half-Heusler YAuPb by r²SCAN => Au Bader charge -1.44 e